DFT results

## SnGe2Se3 (P3m1)
DFT (LDA) results
unit cell volume: 137.1 Å³
number of atoms in the cell: 6

## CsI2Br (cesium bromodiiodide) (Pnma)
DFT (r2SCAN) results
unit cell volume: 727.6 Å³
number of formula units Z: 4

## Al2Ga2P3N (R3m)
GFN1-xTB (tight binding) results
unit cell volume (hexagonal axes, 24 atoms): 473.0 Å³

## CuPt2Sc (P4/mmm)
DFT (r2SCAN) results
unit cell volume (4 atoms): 60.49 Å³

## RbCdF3 (rubidium cadmium trifluoride) (Pm-3m)
CHGNet 0.3.0+D3(BJ) (machine-learned potential) results
unit cell volume: 89.57 Å³
number of atoms in the cell: 5
volume per atom: 17.91 Å³

## PbNi2Ti (Fm-3m)
DFT (LDA) results
unit cell volume: 221.3 Å³
number of atoms in the cell: 16

## Y3ScAl4O12 (Pm)
r2SCAN+D3(BJ) results
unit cell volume: 197.7 Å³
number of atoms in the cell: 20

## Al5Ag4 (P-1)
DFT (r2SCAN) results
unit cell volume: 147.5 Å³
number of atoms in the cell: 9

## Mo4Se5S3 (Cm)
rev-vdW-DF2 results
unit cell volume: 469.4 Å³
number of formula units Z: 2

## NaI (sodium iodide) (Fm-3m)
MS2 results
unit cell volume (8 atoms): 267.0 Å³

## LaRhPtIn (P-3m1)
DFT (r2SCAN) results
unit cell volume: 171.8 Å³
number of formula units Z: 2
volume per atom: 21.48 Å³

## Zn2P2S6 (zinc phosphorus trisulfide) (C2/m)
r2SCAN+D4 results
unit cell volume: 397.4 Å³
number of formula units Z: 2

## TiBr4 (titanium tetrabromide) (Pa-3)
rev-vdW-DF2 results
unit cell volume (40 atoms): 1381 Å³

## CuPtPd2 (P4/mmm)
PBEsol+SOC results
unit cell volume: 55.55 Å³
number of formula units Z: 1
volume per atom: 13.89 Å³

## MoW3S2Te6 (Pm)
PBE+D3(BJ) results
unit cell volume: 276.3 Å³
number of formula units Z: 1

## TlCsSe (P4/nmm)
r2SCAN+rVV10 results
unit cell volume (Z = 2): 225.0 Å³